Calculated properties

Q: What does r2SCAN+U give for SrFe$_2$(P$_2$O$_7$)$_2$ (P-1)?
A: The hole eff. mass (27° from a) is 3.3 m_0, the effective mass of holes at 31° to the c-axis is 8.7 m_0 and the hole mass 31° off the (010) normal is 25 m_0.

Task: estimate the r2SCAN+U result for Na$_2$CdUBr$_8$ (P2/m).
Answer: effective mass of holes at 14° to the c-axis 9.6 m_0, hole effective mass along the b axis 11 m_0 and m$_h$* (14° from a*) 17 m_0

Q: What does r2SCAN meta-GGA give for Y$_4$Zr$_3$O$_{12}$ (P-1)?
A: The hole eff. mass (16° from a) is 2.0 m_0, the hole effective mass at 20° from the normal to the ab plane is 4.4 m_0 and the effective mass of holes at 16° to the b-axis is 7.0 m_0.

Q: What does r2SCAN meta-GGA give for Cu$_2$CdO$_4$ (I4$_1$/amd)?
A: The hole effective mass in the ab plane is 3.9 m_0 and the c-axis hole mass m$_h$,c is 2.8 m_0.

Q: What does r2SCAN meta-GGA give for Sr$_3$BCNCl$_2$ (Pnma)?
A: The hole effective mass along the b axis is 1.7 m_0, the c-axis hole mass m$_h$,c is 12 m_0 and the hole effective mass along a is 21 m_0.

Q: What does r2SCAN meta-GGA give for Cs3Rb2PuO6 (C2/m)?
A: The hole mass 11° off [101] is 1.8 m_0, the hole effective mass along the b axis is 3.6 m_0 and the hole mass 11° off [10−1] is 4.5 m_0.

Task: estimate the r2SCAN+U result for Co$_3$Fe(PO$_4$)$_4$ (Pm).
Answer: hole effective mass along the b axis 4.7 m_0, hole mass 3° off [10−1] 6.7 m_0 and m$_h$* (23° from a*) 12 m_0

Q: What does r2SCAN+rVV10 give for Li$_2$CaBr$_4$ (C2/m)?
A: The m$_h$* (3° from a*) is 0.74 m_0, the hole effective mass along the b axis is 2.0 m_0 and the effective mass of holes at 3° to the c-axis is 6.4 m_0.

Task: estimate the r2SCAN+rVV10 result for HgP2 (P-3m1).
Answer: hole effective mass in the ab plane 0.27 m_0 and c-axis hole mass m$_h$,c 0.17 m_0

Task: estimate the r2SCAN+U result for SrMnNpO$_5$ (P-1).
Answer: hole eff. mass (8° from a) 2.1 m_0, hole mass 19° off [011] 2.7 m_0 and hole mass 9° off [01−1] 18 m_0

Task: estimate the r2SCAN meta-GGA result for LiTa$_3$Rh$_4$Sb$_4$ (I-42m).
Answer: hole effective mass in the ab plane 0.50 m_0 and c-axis hole mass m$_h$,c 21 m_0

Q: What does r2SCAN meta-GGA give for Na$_2$USnS$_4$ (P2/m)?
A: The hole effective mass along the b axis is 0.77 m_0.